Calculated properties

## HfTaC (P3m1)
PBEsol results
softest optical mode frequency at q = 0 (negative if unstable): 115.0 cm⁻¹

## lithium cyanamide (I4/mmm)
LDA results
softest optical mode frequency at q = 0 (negative if unstable): 293.8 cm⁻¹

## Ta2RuAl (I4/mmm)
PET-OMAD-S (machine-learned potential) results
remark: doubtful: it relaxed to a cell whose proportions differ from the given one's by over 8%
softest optical mode frequency at q = 0 (negative if unstable): 102.7 cm⁻¹

## RuCuNb2 (P4/mmm)
PBEsol results
softest optical mode frequency at q = 0 (negative if unstable): 120.0 cm⁻¹